DFT results

Cd2CuO8P2 (P-1); r²SCAN+D3(BJ)-ATM; unit cell volume 162.5 Å³; number of atoms in the cell 13
CaHfO7Si2 (C2); PBEsol; cell volume V 270.3 Å³; number of atoms in the cell 22